Simulation summary

Crystal, Symmetry, Theory, ⟨q_Bader⟩(Y) [e], ⟨q_Bader⟩(P) [e], ⟨q_Bader⟩(N) [e], ⟨q_Bader⟩(Te) [e]
Y8P3NTe4, #166, DFT (r2SCAN), 1.75, -2.10, -2.07, -1.40